Simulation summary

La$_{3}$YNi$_{4}$ (Pmm2) by r²SCAN → first-neighbor distance r(Ni–Ni) 2.63 Å, minimum yttrium–nickel bond distance d$_{min}$ 2.85 Å, minimum lanthanum–nickel bond distance d$_{min}$ 2.90 Å
Y$_{4}$Ir$_{3}$Ga (Pmm2) by r²SCAN → minimum iridium–gallium bond distance d$_{min}$ 2.55 Å, first-neighbor distance r(Ir–Ir) 2.73 Å, minimum yttrium–iridium bond distance d$_{min}$ 2.85 Å
Na$_{4}$Ge$_{2}$S$_{5}$ (P-1) by r²SCAN → minimum germanium–sulfur bond distance d$_{min}$ 2.19 Å, minimum sodium–sulfur bond distance d$_{min}$ 2.82 Å
Rh$_{13}$Pt$_{3}$ (Amm2) by r²SCAN → first-neighbor distance r(Rh–Rh) 2.67 Å, minimum rhodium–platinum bond distance d$_{min}$ 2.68 Å
RbAcSn$_{2}$Cl$_{8}$ (P-1) by r2SCAN+rVV10 → minimum tin–chlorine bond distance d$_{min}$ 2.53 Å, minimum actinium–chlorine bond distance d$_{min}$ 2.87 Å, minimum rubidium–chlorine bond distance d$_{min}$ 3.24 Å
CaMgZnF$_{6}$ (P-31c) by r²SCAN → minimum magnesium–fluorine bond distance d$_{min}$ 1.98 Å, minimum zinc–fluorine bond distance d$_{min}$ 2.03 Å, minimum calcium–fluorine bond distance d$_{min}$ 2.28 Å
Li2Ba2ThSe5 (C2/m) by r2SCAN+rVV10 → minimum lithium–selenium bond distance d$_{min}$ 2.42 Å, minimum thorium–selenium bond distance d$_{min}$ 2.87 Å, minimum barium–selenium bond distance d$_{min}$ 3.21 Å
MnPd$_{12}$Au$_{5}$ (C2/m) by r²SCAN → minimum manganese–palladium bond distance d$_{min}$ 2.76 Å, first-neighbor distance r(Pd–Pd) 2.76 Å, minimum manganese–gold bond distance d$_{min}$ 2.77 Å, minimum palladium–gold bond distance d$_{min}$ 2.78 Å